{"formula": "CsNaPaCl6", "sg": "P-31c, no. 163", "xc": "r²SCAN+rVV10", "energy offset ΔE to the next same-spin valence band [eV]": 0.00}
{"formula": "BeNiGe2O6", "sg": "C2/c, no. 15", "xc": "r²SCAN+U", "energy offset ΔE to the next same-spin valence band [eV]": 0.13}
{"formula": "CuCo11O16", "sg": "P2/m, no. 10", "xc": "r²SCAN+U", "energy offset ΔE to the next same-spin valence band [eV]": 0.05}
{"formula": "BaSrMnS3", "sg": "Pnma, no. 62", "xc": "r²SCAN+rVV10", "energy offset ΔE to the next same-spin valence band [eV]": 0.00}
{"formula": "Cs2Ag2NpTe4", "sg": "C2/m, no. 12", "xc": "r²SCAN+rVV10", "energy offset ΔE to the next same-spin valence band [eV]": 0.34}
{"formula": "Sr2VMoO6", "sg": "Fmm2, no. 42", "xc": "r²SCAN+U", "energy offset ΔE to the next same-spin valence band [eV]": 0.00}
{"formula": "LiV4O10", "sg": "P1, no. 1", "xc": "r²SCAN+U", "energy offset ΔE to the next same-spin valence band [eV]": 1.52}
{"formula": "BaFeN2", "sg": "Cmce, no. 64", "xc": "DFT-r2SCAN", "energy offset ΔE to the next same-spin valence band [eV]": 0.04}
{"formula": "KHg2SeBr8", "sg": "P-1, no. 2", "xc": "r²SCAN+rVV10", "energy offset ΔE to the next same-spin valence band [eV]": 0.42}
{"formula": "TcICl3", "sg": "Cc, no. 9", "xc": "r²SCAN+rVV10", "energy offset ΔE to the next same-spin valence band [eV]": 0.01}
{"formula": "SrGdAgS3", "sg": "C2/m, no. 12", "xc": "DFT-r2SCAN", "energy offset ΔE to the next same-spin valence band [eV]": 0.52}
{"formula": "Rb3La2PuSe6", "sg": "C2/m, no. 12", "xc": "r²SCAN+rVV10", "energy offset ΔE to the next same-spin valence band [eV]": 0.10, "separation of the valence-band edges of the two spin channels [eV]": 1.06}